Crystal & Symmetry & Case & Theory & Remark & Result \\
\hline
CaLi$_2$In & Fm$\bar{3}$m & lattice parameters set to CaAu$_2$In values & DFT (PBEsol) & - & density of states within about 0.2 eV of the Fermi level 0.665 states/eV per atom; mean Fermi velocity 3.966 10⁵ m/s; Drude plasma energy (mean over directions) 4.097 eV; resistivity times mean free path, ρλ (mean over directions) 14.14 10⁻¹⁶ Ω m² \\
(001) NaCl-type UAs surface & - & slab thickness = 14.2 Å & DFT (PBEsol) & doubtful & density of states within about 0.2 eV of the Fermi level 2.971 states/eV per atom; spin polarisation near the Fermi level 74.50 % \\
Ru3CoPtNi & P4mm & - & r2SCAN meta-GGA & - & density of states within about 0.2 eV of the Fermi level 1.147 states/eV per atom; spin polarisation near the Fermi level -3.98 %; largest spin moment on one atom 1.558 μB \\
Zr$_3$N & P6$_3$22 & - & HSE06 hybrid DFT & - & density of states within about 0.2 eV of the Fermi level 0.270 states/eV per atom \\
TaPd & P4/nmm & +3% biaxial strain in the (001) plane & optB88-vdW & - & density of states within about 0.2 eV of the Fermi level 0.656 states/eV per atom; mean Fermi velocity 3.945 10⁵ m/s; energy relative to the unstrained cell 25.86 meV/atom; mean in-plane stress, positive in tension 7.964 GPa \\
Sc$_2$Ru$_3$Ir & R$\bar{3}$m & lattice parameters set to Sc$_2$Fe$_3$Ir values & WC & - & density of states within about 0.2 eV of the Fermi level 0.731 states/eV per atom \\
HgO & I4/mmm & - & HSE06 hybrid DFT & - & density of states within about 0.2 eV of the Fermi level 0.226 states/eV per atom; mean Fermi velocity 3.397 10⁵ m/s \\
(100) Mg$_2$IrSi$_2$ surface & P4/mbm & slab thickness = 9.3 Å & HSE12s+SOC & - & density of states within about 0.2 eV of the Fermi level 0.344 states/eV per atom \\